[GGA-PBEsol] AlB2-type HfB₂: unit-cell volume = 29.36 Å³, number of formula units Z = 1, volume per atom = 9.785 Å³
[LDA] CaCl2 [P42/mnm]: cell volume V = 158.1 Å³, number of atoms in the cell = 6
[r²SCAN+rVV10] HfIrNi [P21/m]: volume of the unit cell = 92.59 Å³, number of formula units Z = 2
[PET-OMAD-S (machine-learned potential)] wurtzite MgO [P6₃mc]: unit cell volume (Z = 2) = 47.59 Å³
[r²SCAN] ThCr2Si2-type SrPd₂Sb₂: cell volume V (Z = 2) = 237.9 Å³
[r²SCAN+rVV10] P2 Se6 Sr2 [P2₁/c]: unit cell volume = 533.6 Å³, number of formula units Z = 2
[vdW-DF3-opt2] BaPdO3 [P63/mmc]: cell volume V = 148.4 Å³, number of atoms in the cell = 10, volume per atom = 14.84 Å³
[SevenNet-0 (machine-learned potential)] Mo1 Ta7 [I4/mmm]: conventional cell volume = 286.1 Å³, number of atoms in the cell = 16, volume per atom = 17.88 Å³
[r²SCAN+rVV10] Rb2PdCr2Te4 [Fmmm]: unit cell volume (36 atoms) = 1139 Å³
[r²SCAN] Ta₃AlC₂ MAX phase: cell volume V = 158.5 Å³, number of atoms in the cell = 12
[Stillinger-Weber (force field)] S2 Se1 Zn3 [Imm2]: volume of the unit cell = 252.2 Å³, number of atoms in the cell = 12
[AM05] Al4 As4 In1 P1 [Imm2]: unit cell volume = 468.8 Å³, number of formula units Z = 2
[r²SCAN] famatinite Cu₃SbS₄: conventional cell volume = 309.9 Å³, number of formula units Z = 2, volume per atom = 19.37 Å³
[GGA-PBEsol] Co5 Ge1 Si4 [P4/m]: cell volume = 107.9 Å³, number of formula units Z = 1
[r²SCAN] Ag6 O7 Si2 [P2₁]: cell volume V = 828.6 Å³, number of atoms in the cell = 60
[r²SCAN] Sc3 Si2 [P4/mbm]: cell volume V (10 atoms) = 193.9 Å³
[PET-OMat-S (machine-learned potential)] SrPbO3 [R-3c]: unit cell volume (hexagonal axes) = 463.0 Å³, number of atoms in the cell = 30
[HSE06] Ag2 Al1 Ga1 O4 [P3̄m1]: cell volume V = 92.24 Å³, number of formula units Z = 1
[SevenNet-l3i5 (machine-learned potential)] elpasolite K₂NaAlF₆: unit cell volume (Z = 4) = 561.9 Å³, volume per atom = 14.05 Å³
[r²SCAN] Ag1 Hf1 Zr4 [P4/mmm]: unit cell volume (6 atoms) = 132.2 Å³
[Stillinger-Weber (force field)] Cd3 S2 Se1 [Imm2]: unit cell volume = 309.0 Å³, number of formula units Z = 2
[HSE06] Li7 Nb1 O6 [R3]: unit-cell volume (hexagonal axes, 42 atoms) = 382.2 Å³
[GGA-PBE] Al4 Ir3 [C2/m] (remark: doubtful: the cell's symmetry or starting geometry may have kept it from a lower structure): unit cell volume (14 atoms) = 243.7 Å³
[GGA-PBE] Al1 Na1 Te2 [Pna2₁]: cell volume (16 atoms) = 566.4 Å³, volume per atom = 35.40 Å³
[r²SCAN] Co5 Si1 [C2/m]: volume of the unit cell = 129.6 Å³, number of formula units Z = 2
[r²SCAN] TiV2O7 [Pa-3]: unit cell volume (Z = 4) = 628.8 Å³
[r²SCAN] Cu6 Mg1 S6 [R3̄m]: unit-cell volume (hexagonal axes) = 643.9 Å³, number of formula units Z = 3
[RPBE] AlAg [P4/nmm]: unit cell volume (4 atoms) = 69.85 Å³
[GAM] Ag3 In1 [P6̄m2]: unit-cell volume = 82.45 Å³, number of formula units Z = 1
[PBE0-1/3+SOC] Br1 Cs1 F2 [P6₃/mmc]: conventional cell volume (8 atoms) = 256.1 Å³
[PET-MAD-S 1.6 (machine-learned potential)] CsRbK2BeAs2 [R3m]: cell volume (hexagonal axes) = 791.2 Å³, number of formula units Z = 3, volume per atom = 37.68 Å³
[MACE-MPA-0 (machine-learned potential)] C1 N2 Zr3 [I4/mmm]: volume of the conventional unit cell = 149.4 Å³, number of formula units Z = 2